Calculated properties

With PBEsol, we obtain for SmInSe₂ (space group R3̄m, rhombohedral) a volume of the unit cell (hexagonal axes) of 330.8 Å³, a number of atoms in the cell of 12 and a volume per atom of 27.57 Å³.
With rev-vdW-DF2, we obtain for phosphorus tribromide (space group P6₃, hexagonal) a volume of the unit cell of 262.9 Å³ and a number of atoms in the cell of 8.
With r²SCAN+U, we obtain for K₂PuF₇ (space group C2/c, monoclinic) a volume of the unit cell (Z = 4) of 595.6 Å³ and a volume per atom of 14.89 Å³.
Calculations on Co₃Ag₆Sn₂Bi (space group P3m1, trigonal) with PET-OMat-S (machine-learned potential) yield a volume of the unit cell of 217.2 Å³ and a number of formula units Z of 1.
With optB88-vdW, we obtain for TaTiMo2 (space group P2/m) a volume of the unit cell of 65.84 Å³ and a number of formula units Z of 1.
Calculations on Fe₂PtNi (space group Pmmm, orthorhombic) with EAM (force field) yield a volume of the unit cell (4 atoms) of 47.31 Å³.
Calculations on PbTiO3 (space group R32) with MACE-MPA-0 (machine-learned potential) yield a volume of the unit cell (hexagonal axes, 30 atoms) of 415.5 Å³ and a volume per atom of 13.85 Å³.
Calculations on GaNbMoO₇ (space group Pc, monoclinic) with r²SCAN+rVV10 yield a volume of the unit cell (Z = 4) of 450.4 Å³.
Calculations on silicon carbide (space group Imm2, orthorhombic) with GFN1-xTB (tight binding) yield a volume of the unit cell (8 atoms) of 97.06 Å³.
Calculations on ZrSiC₂ (space group P3m1, trigonal) with PET-OMAD-S (machine-learned potential) yield a volume of the unit cell of 52.89 Å³ and a number of atoms in the cell of 4.
With r2SCAN, we obtain for Ga₃Al₃As₂Sb₄ (space group P3m1, trigonal) a volume of the unit cell (12 atoms) of 325.8 Å³ and a volume per atom of 27.15 Å³.
Calculations on magnesium cyanamide (space group I4̄2d, tetragonal) with PET-OMAD-S (machine-learned potential) yield a volume of the unit cell of 442.0 Å³ and a number of formula units Z of 8.
With r²SCAN+U+rVV10, we obtain for LiTlFe₂I₈ (space group C2/m, monoclinic) a volume of the unit cell of 947.0 Å³, a number of formula units Z of 2 and a volume per atom of 39.46 Å³.
With r²SCAN+rVV10, we obtain for Cs2ZnI4 (space group P21/m) a volume of the unit cell of 631.0 Å³ and a number of atoms in the cell of 14.
With PBEsol, we obtain for ZrTi₂MoZn₂ (space group Cmmm, orthorhombic) a volume of the unit cell of 193.6 Å³ and a number of atoms in the cell of 12.
Calculations on K₂HgSnTe₄ (space group I4̄2m, tetragonal) with MACE-MPA-0 (machine-learned potential) yield a volume of the unit cell of 595.5 Å³ and a number of formula units Z of 2.
With PBEsol, we obtain for RhAgCuAl₅ (space group P3m1, trigonal) a volume of the unit cell (8 atoms) of 123.3 Å³ and a volume per atom of 15.41 Å³.
Calculations on NaIF₂ (space group P6₃/mmc, hexagonal) with r2SCAN yield a volume of the unit cell of 166.8 Å³, a number of formula units Z of 2 and a volume per atom of 20.85 Å³.
With r²SCANh, we obtain for BaHfSe3 (space group Pnma) a volume of the unit cell of 551.6 Å³, a number of formula units Z of 4 and a volume per atom of 27.58 Å³.
With r2SCAN, we obtain for CsCl-type RhZn a volume of the unit cell (2 atoms) of 26.66 Å³.
With r²SCAN+rVV10, we obtain for potassium hexafluorobromate (space group R3̄m, rhombohedral) a volume of the unit cell (hexagonal axes) of 347.8 Å³ and a number of atoms in the cell of 24.
Calculations on Al₂ClF₅ (space group I4/mmm, tetragonal) with SevenNet-l3i5 (machine-learned potential) yield a volume of the unit cell of 217.5 Å³ and a number of atoms in the cell of 16.
Calculations on Cu₄AgAl₅ (space group P4/mmm, tetragonal) with HSE06 yield a volume of the unit cell (10 atoms) of 140.6 Å³.
Calculations on Ba2MgPt4Zn3 (space group P-4m2) with r2SCAN yield a volume of the unit cell of 209.8 Å³ and a number of formula units Z of 1.